Calculated properties

At the r2SCAN level, NbTiN (niobium titanium nitride) (P4/nmm, no. 129) shows a conventional cell volume (6 atoms) of 78.00 Å³.
According to r2SCAN+rVV10, Tl2PdCl6 (thallium palladium chloride) (Fm-3m, no. 225) has a conventional cell volume (Z = 4) of 904.0 Å³ and a volume per atom of 25.11 Å³.
According to r2SCAN, NpPd2Si2 (neptunium palladium silicide) (I4/mmm, no. 139) has a conventional cell volume (10 atoms) of 174.1 Å³.
According to r2SCAN+rVV10, intermetallic LiGa5 (P6/mmm, no. 191) has a conventional cell volume of 113.2 Å³ and a number of atoms in the cell of 6.
At the r2SCAN+U+rVV10 level, Li5Mn3O8 (lithium manganese oxide) (C2/m, no. 12) shows a conventional cell volume of 269.1 Å³, a number of formula units Z of 2 and a volume per atom of 8.410 Å³.
At the rVV10 level, MgZnHgCl6 (Cm) shows a conventional cell volume (Z = 2) of 423.0 Å³.
At the r2SCAN+rVV10 level, BaSr2GeO (P4/mmm, no. 123) shows a conventional cell volume (Z = 1) of 135.9 Å³.
According to PET-OMat-S (machine-learned potential), SnSi6C7 (R3m, no. 160) has a conventional cell volume (hexagonal axes, 42 atoms) of 473.4 Å³.